Computed values

DFT (r2SCAN) gives BaAu5 (P6/mmm) a N(EF) with SOC of 0.49 per eV per atom. r²SCAN+rVV10 gives the cubic Nb3Pt (110)/tetragonal SrGa4 (103) interface a work of separation per unit area of 3.15 J/m², a minimum distance across the interface d_min of 2.55 angstrom and a contact potential difference Φ(Nb3Pt) − Φ(SrGa4) of -0.07 eV. SOGGA11 predicts that D019 Ti3In (P63/mmc) (-0.5% biaxial strain in the (0001) plane) has a volume per atom of 18.9 A^3/atom. r²SCAN+rVV10 predicts that the 121Sb Mössbauer spectrum of Sn4SbAsTe2 (P2/m) has a chemical isomer shift of antimony with respect to InSb of -0.63 mm/s, an eQV_zz(Sb) of -1.04 mm/s, an electric field gradient (EFG) Vzz at antimony nuclei of 2.38 ×10²¹ V/m² and a Sb-site field-gradient asymmetry parameter of 0.42. r²SCAN+rVV10 gives the (100) surface of Sc3GaO (Pm-3m) a surface energy γ of 1.41 J/m². r²SCAN+rVV10 predicts that Ag2SiTeS4 (P1) has a bulk modulus B0 of 44 GPa. DFT (r2SCAN) predicts that K3LiRhO4 (C2/c) has an electric field gradient (EFG) Vzz at lithium nuclei of -0.115 ×10²¹ V/m², a Li-site field-gradient asymmetry parameter of 0.75, an abs(CQ) for Li of 0.111 MHz, a position of the highest-frequency peak in the lithium NQR spectrum of 0.061 MHz, an electric field gradient (EFG) Vzz at rhodium nuclei of 11.4 ×10²¹ V/m² and a Rh-site field-gradient asymmetry parameter of 0.18. DFT (r2SCAN) gives IrPtGe2 (Pmn2_1) an absorptive part of the interband relative permittivity at 3 eV of 17 and an absorptive part of the interband relative permittivity at 5 eV of 13. r²SCAN+rVV10 gives CaSb2F12 (P-1) a bulk modulus B0 of 20 GPa. DFT (r2SCAN) gives Cs4VSe4 (I4_1/acd) a calculated E_gap of 0.18 eV. hybrid DFT (HSE06) gives RbVOF3 (Pbam) a calculated E_gap of 4.40 eV. DFT (r2SCAN) predicts that a substitutional bismuth impurity at the molybdenum site (Bi_Mo) (site 2 of 5) in Ta2WMo5N8 (P3m1) (5% Bi) has an a of 2.880 angstrom, a c lattice constant of 23.14 angstrom, an average distance from the dopant site to its 6 nearest neighbors of 2.398 angstrom and a volumetric strain based on volume per atom of 2.030 %. DFT (r2SCAN) gives Ba5Pt (Cm) a normalized volume derivative of the magnetic moment, (V/M)(dM/dV) of -0.16 and an incompressibility K of 11.0 GPa. DFT (r2SCAN) predicts that Sc2Hf3Co3Cu2Sn2Sb3 (R3m) has a ρ of 9.02 g/cm3, a signed distance to the hull of all other phases (positive above) of 21 meV atom⁻¹ and a cohesive energy Ec of 4.86 eV per atom. DFT (r2SCAN) predicts that SrCu4Zn9 (I4/mcm) has a spectral width of the hyperbolic regime of 0.00 eV and an average interband contribution to Im(ε) in the 800–2500 nm range of 57. DFT (r2SCAN) gives BaAl3 (Pmma) an unscreened plasma frequency of 4.05 eV, a vF,rms of 7.48 ×10⁵ m/s, a ρλ of 23.7 ×10⁻¹⁶ Ω m², a lowest plasma frequency ωp of 2.43 eV, a maximum plasma energy ħω_p of 4.81 eV and a resistivity × MFP along the best axis of 17.1 ×10⁻¹⁶ Ω m².